First-principles data

| Formula | Symmetry | Functional | Mean free path of electrons at 300 K in r2SCAN [nm] |
|---|---|---|---|
| hexagonal calcium nickel silicide (CaNi2Si) | P6_3/mmc | phonons alone in r²SCAN, at 300 K | 9.1 |
| hexagonal Y-Pd-Al compound YPd2Al | P6_3/mmc | phonons alone in r²SCAN, at 300 K | 7.9 |
| cubic Pd-Be-Zn compound PdBe4Zn | F-43m | phonons alone in r²SCAN, at 300 K | 18.3 |
| LiMgRhAl | F-43m | phonons alone in r²SCAN, at 300 K | 13.7 |
| orthorhombic La-Ni-Al compound LaNi2Al3 | Cmcm | phonons alone in r²SCAN, at 300 K | 9.3 |
| hexagonal Lu3Si3B2H | P-62m | phonons alone in r²SCAN, at 300 K | 6.3 |
| hexagonal Sc-Mg-In compound ScMgIn | P-62m | phonons alone in r²SCAN, at 300 K | 19.4 |
| NbZn2Ga | P42/mmc | phonons alone in r²SCAN, at 300 K | 25.2 |
| hexagonal lithium boride (Li7B2) | P-6m2 | phonons alone in r²SCAN, at 300 K | 10.1 |
| cubic copper beryllium silicide (CuBeSi) | F-43m | phonons alone in r²SCAN, at 300 K | 10.5 |
| tetragonal Na-Li-Cd-Tl compound NaLi2CdTl2 | P4/mmm | phonons alone in r²SCAN, at 300 K | 6.5 |
| tetragonal Ba-Ag-Sn compound BaAgSn3 | I4mm | phonons alone in r²SCAN, at 300 K | 11.8 |
| tetragonal Os-Au-Al compound Os2Au3Al3 | P4/mmm | phonons alone in r²SCAN, at 300 K | 11.8 |
| tetragonal magnesium copper silicide (MgCu2Si2) | I4/mmm | phonons alone in r²SCAN, at 300 K | 12.0 |
| ScSnH | P-6m2 | phonons alone in r²SCAN, at 300 K | 6.7 |
| cubic Zr4C3O | Pm-3m | phonons alone in r²SCAN, at 300 K | 7.5 |
| Sn4Sb3 | C2/m | phonons alone in r²SCAN, at 300 K | 6.2 |
| tetragonal Li-Cd-Bi compound LiCd2Bi | P4/mmm | phonons alone in r²SCAN, at 300 K | 7.6 |
| rhombohedral Y2PS | R-3m | phonons alone in r²SCAN, at 300 K | 10.7 |
| hexagonal thorium nickel hydride (ThNi2H2) | P6/mmm | phonons alone in r²SCAN, at 300 K | 6.3 |
| tetragonal barium gold germanide (BaAuGe3) | I4mm | phonons alone in r²SCAN, at 300 K | 10.2 |
| tetragonal CeRhPN | P4/nmm | phonons alone in r²SCAN, at 300 K | 4.9 |
| CaBeAl2Si | I4mm | phonons alone in r²SCAN, at 300 K | 12.5 |
| cubic niobium oxide (NbO) | Pm-3m | phonons alone in r²SCAN, at 300 K | 8.1 |
| BaPtAs | P63/mmc | phonons alone in r²SCAN, at 300 K | 2.5 |
| tetragonal La-Au-In compound LaAu5In | I-4m2 | phonons alone in r²SCAN, at 300 K | 5.5 |
| tetragonal Ti-Rh-Ag compound Ti4RhAg | P4/mmm | phonons alone in r²SCAN, at 300 K | 7.5 |
| tetragonal calcium palladium hydride (CaPdH2) | P4/mmm | phonons alone in r²SCAN, at 300 K | 16.3 |